{"compound": "Tl2Fe3S4", "space_group": "Ibam", "method": "r2SCAN", "highest zone-center longitudinal optical phonon frequency [cm-1]": 430}